First-principles data

crystal & symmetry & functional & result \\
\hline
yttrium platinum germanide YPt2Ge2 & I4/mmm, tetragonal & r²SCAN & unit cell volume 185.0 Å³; number of formula units Z 2 \\
palladium nickel silicide PdNi3Si2 & P-6m2, hexagonal & r²SCAN & unit cell volume (6 atoms) 70.13 Å³ \\